| crystal | space group | functional | remark | μh,ab (300 K) [cm²/(V s)] | 300 K hole mobility along the crystallographic c axis [cm²/(V s)] | hole mobility along the stress direction at 300 K [cm²/(V s)] | average hole mobility perpendicular to the stress at 300 K [cm²/(V s)] |
|---|---|---|---|---|---|---|---|
| CdInPS | R3m | PBEsol on HSE06 bands with spin–orbit coupling | doubtful | 135.1 | 28.34 | 28.34 | 135.1 |